Computed values

Compound	Space group	Theory	Volume of the conventional unit cell [Å³]	Number of formula units Z
Ir3CuAl4	P2/m	r2SCAN	108.8	1